First-principles data

1. C$_3$H$_5$LiO$_4$ (space group #14): HSE calculated smallest valence-to-conduction band separation at the same k-point 6.89 eV, calculated SOC-corrected band gap 6.85 eV
2. scheelite-type lead molybdate: GGA-PBE (remark: the highest of several in any direction) LO(Γ) frequency 862 cm-1
3. HfTiRh$_2$Sb$_2$ (space group #6): r²SCAN r2SCAN band gap before spin-orbit correction 1.04 eV
4. lapieite (CuNiSbS$_3$), Te atom occupying a Sb lattice site, at the chemical potential limit most favorable to the defect: r2SCAN with HSE06 band edges formation energy (E$_F$ = E$_g$/2) 0.95 eV
5. HgAlF$_5$ (space group #71): r2SCAN shifted to the HSE06 gap a-axis refractive index at 589 nm 1.51, n (E ∥ b, λ = 589 nm) 1.49, refractive index at 589 nm for light polarized along c 1.51
6. NaEuCl4 (space group P2/c): r2SCAN+rVV10 cell volume per atom 27.1 A^3/atom
7. Sc5Sb2As (space group Pnma): r²SCAN saturation magnetic polarisation J$_s$ 0.042 T, degree of spin polarisation at the Fermi energy -1 %
8. YCuBC (space group #129): GGA-PBEsol formation energy per atom -0.39 eV per atom
9. AgCuTiS3 (space group P21/m): r²SCAN electric field gradient (EFG) V$_{zz}$ at silver nuclei 4.52 ×10²¹ V/m², Ag-site field-gradient asymmetry parameter 0.60, electric field gradient (EFG) V$_{zz}$ at copper nuclei -1.34 ×10²¹ V/m², Cu-site field-gradient asymmetry parameter 0.15, absolute value of the nuclear quadrupole coupling constant of copper 7.14 MHz, highest Cu NQR frequency 3.58 MHz
10. TlTcH$_2$Br$_8$ (space group #12): r2SCAN+rVV10 shifted to the HSE06 gap calculated offset of the absorption onset above the band gap 0.15 eV, photon energy hν at the 10 per micron onset of direct absorption 1.06 eV, ideal solar cell efficiency for a 0.5 μm thick absorber with direct absorption only 25.3 %
11. La3Ta2N5Se2 (space group I4/mmm), electrons: HSE06+SOC peak thermoelectric power factor per relaxation time at 900 K for a thermopower magnitude of 100 μV/K or more 12 ×10¹⁰ W/(m K² s)
12. Sc9Ni5Ge8 (space group Immm), (132) surface, no spin: r²SCAN specific surface energy 1.43 J/m²
13. Pd$_2$RuO$_6$ (space group #136): r²SCAN average partial charge on palladium by Bader partitioning 1.55 e, average partial charge on ruthenium by Bader partitioning 2.01 e, average partial charge on oxygen by Bader partitioning -0.85 e
14. Rb$_3$As$_2$ (space group #15): r2SCAN+rVV10 cell volume per atom 35.8 A^3/atom
15. Tl$_2$U$_3$NpO$_{12}$ (space group #166): r2SCAN+U magnitude of the Np spin magnetic moment with spin-orbit coupling 2.45 μ_B, total spin magnetic moment with spin-orbit coupling 2.85 μB per formula unit
16. Ag$_2$CdSiSeS$_3$ (space group #8), holes: HSE06+SOC absolute Seebeck coefficient S(T = 300 K) at doping level N = 1e+18 cm⁻³ 590 μV K⁻¹, absolute Seebeck coefficient S(T = 300 K) at doping level N = 1e+19 cm⁻³ 392 μV K⁻¹, absolute Seebeck coefficient S(T = 300 K) at doping level N = 1e+20 cm⁻³ 198 μV K⁻¹, absolute Seebeck coefficient S(T = 300 K) at doping level N = 1e+21 cm⁻³ 55 μV K⁻¹